Computed values

Co3Ni5 [P2/m] / r2SCAN / bulk modulus: 220 GPa
WC-type HfS / PBEsol / bulk modulus: 165 GPa
AgPd2F6 [C2/m] / r2SCAN / bulk modulus: 16 GPa
type-VIII clathrate Sn / r2SCAN+rVV10 / bulk modulus: 40 GPa; vs experimental value: Sn (I41/amd): bulk modulus 52 GPa (polycrystal, annealed, commercial purity)
Hg2Zn5S4Se3 [R3m] / PET-OMAD-S (machine-learned potential) / bulk modulus: 63 GPa
Sr4OBr6 [P63mc] / r2SCAN+rVV10 / bulk modulus: 36 GPa
Sc5NiCu4 [P4/mmm] / r2SCAN / bulk modulus: 100 GPa
La2RuPd [Amm2] / r2SCAN / bulk modulus: 68 GPa
anti-Ruddlesden–Popper Ca4As2O [I4/mmm] / r2SCAN+rVV10 / bulk modulus: 64 GPa
CsLaS2 [R-3m] / r2SCAN+rVV10 / bulk modulus: 42 GPa
hexagonal SrAl2O4 [P63] / r2SCAN / bulk modulus: 88 GPa
Ca3Cu2Zn2P4 [P-3m1] / PBEsol / bulk modulus: 78 GPa
Sr2Ca3Rh2 [C2/m] / r2SCAN / bulk modulus: 30 GPa
Cu3InFe2S6 [C2] / PET-OMat-S (machine-learned potential) (remark: not the ground state) / bulk modulus: 56 GPa
Sc2O3 [P63/mmc], lattice fixed to that of Ga2O3 / LC-ωPBE / bulk modulus: 376 GPa; vs experimental value: unstrained Sc2O3 (Ia-3): bulk modulus 154 GPa
Ca3GeTe4 [R-3m] / r2SCAN / bulk modulus: 42 GPa
TiWFe3Be [P63mc] / r2SCAN / bulk modulus: 193 GPa
RbKPdH2 [I4mm] / PBEsol / bulk modulus: 18 GPa
Al6P5As [P3m1] / GFN1-xTB (tight binding) / bulk modulus: 69 GPa
Mg2Ga5 [I4/mmm] / r2SCAN / bulk modulus: 63 GPa
Ta3W [Cmcm] / r2SCAN / bulk modulus: 227 GPa
Sc3Ru5Si2 [P4/mbm] / r2SCAN / bulk modulus: 176 GPa
Gd3Pd5 [Cmcm] / r2SCAN / bulk modulus: 104 GPa
HoCuS2 [Pnma] / r2SCAN / bulk modulus: 80 GPa